Calculated properties

crystal  space group  case  method  theoretical band gap [eV]  measured
Sr2Pd2Al  Fdd2, no. 43  biaxially strained by +2% in the (001) plane, cell otherwise fixed  DFT-LDA  0.0  -
rutile-type calcium dichloride  -  -  HSE06@PBE  7.0  CaCl2 (Pnnm): band gap = 10.5 eV (single crystal, XPS and quantum yield)